{"formula": "GaK2F5", "sg": "C2/m, #12", "xc": "r²SCAN shifted to the HSE06 gap", "optical absorption edge at 1 μm⁻¹ (direct transitions only) [eV]": 8.57, "calculated absorption onset energy minus bandgap [eV]": 0.25, "optical absorption edge at 10 μm⁻¹ (direct transitions only) [eV]": 9.10, "589 nm absorption coefficient due to k-conserving transitions [per μm]": 0.00, "maximum theoretical PV efficiency for a 0.5-micrometer-thick absorber (direct absorption only) [%]": 0.0}
{"formula": "Ac2CN3Cl", "sg": "Cmmm, #65", "xc": "r²SCAN shifted to the HSE06 gap", "optical absorption edge at 1 μm⁻¹ (direct transitions only) [eV]": 3.57, "calculated absorption onset energy minus bandgap [eV]": 0.95, "optical absorption edge at 10 μm⁻¹ (direct transitions only) [eV]": 4.25, "589 nm absorption coefficient due to k-conserving transitions [per μm]": 0.00, "maximum theoretical PV efficiency for a 0.5-micrometer-thick absorber (direct absorption only) [%]": 0.7}
{"formula": "C26H38N2", "sg": "P-1, #2", "xc": "r²SCAN+rVV10 shifted to the HSE06 gap", "optical absorption edge at 1 μm⁻¹ (direct transitions only) [eV]": 5.04, "calculated absorption onset energy minus bandgap [eV]": 0.04, "optical absorption edge at 10 μm⁻¹ (direct transitions only) [eV]": 5.67, "589 nm absorption coefficient due to k-conserving transitions [per μm]": 0.00, "maximum theoretical PV efficiency for a 0.5-micrometer-thick absorber (direct absorption only) [%]": 0.0}
{"formula": "HfNiNa2O4", "sg": "P2/m, #10", "xc": "r²SCAN+U shifted to the HSE06 gap", "optical absorption edge at 1 μm⁻¹ (direct transitions only) [eV]": 5.21, "calculated absorption onset energy minus bandgap [eV]": 0.36, "optical absorption edge at 10 μm⁻¹ (direct transitions only) [eV]": 5.42, "589 nm absorption coefficient due to k-conserving transitions [per μm]": 0.00, "maximum theoretical PV efficiency for a 0.5-micrometer-thick absorber (direct absorption only) [%]": 0.0}
{"formula": "Fe2V4O13 (iron tetrapolyvanadate)", "sg": "P2_1/c, #14", "xc": "r²SCAN+U shifted to the HSE06 gap", "optical absorption edge at 1 μm⁻¹ (direct transitions only) [eV]": 3.70, "calculated absorption onset energy minus bandgap [eV]": 0.11, "optical absorption edge at 10 μm⁻¹ (direct transitions only) [eV]": 3.99, "589 nm absorption coefficient due to k-conserving transitions [per μm]": 0.00, "maximum theoretical PV efficiency for a 0.5-micrometer-thick absorber (direct absorption only) [%]": 0.6}
{"formula": "YMn2AlO8B2", "sg": "Pc, #7", "xc": "r²SCAN+U shifted to the HSE06 gap", "optical absorption edge at 1 μm⁻¹ (direct transitions only) [eV]": 5.17, "calculated absorption onset energy minus bandgap [eV]": 1.00, "optical absorption edge at 10 μm⁻¹ (direct transitions only) [eV]": 6.62, "589 nm absorption coefficient due to k-conserving transitions [per μm]": 0.00, "maximum theoretical PV efficiency for a 0.5-micrometer-thick absorber (direct absorption only) [%]": 0.0}
{"formula": "C3H10BaNO9P3", "sg": "P-1, #2", "xc": "r²SCAN+rVV10 shifted to the HSE06 gap", "optical absorption edge at 1 μm⁻¹ (direct transitions only) [eV]": 7.75, "calculated absorption onset energy minus bandgap [eV]": 0.08, "optical absorption edge at 10 μm⁻¹ (direct transitions only) [eV]": 8.39, "589 nm absorption coefficient due to k-conserving transitions [per μm]": 0.00, "maximum theoretical PV efficiency for a 0.5-micrometer-thick absorber (direct absorption only) [%]": 0.0}
{"formula": "RbGdMnSe3", "sg": "Cmcm", "xc": "r²SCAN+rVV10 shifted to the HSE06 gap", "optical absorption edge at 1 μm⁻¹ (direct transitions only) [eV]": 3.15, "calculated absorption onset energy minus bandgap [eV]": 0.24, "optical absorption edge at 10 μm⁻¹ (direct transitions only) [eV]": 3.39, "589 nm absorption coefficient due to k-conserving transitions [per μm]": 0.00, "maximum theoretical PV efficiency for a 0.5-micrometer-thick absorber (direct absorption only) [%]": 3.1}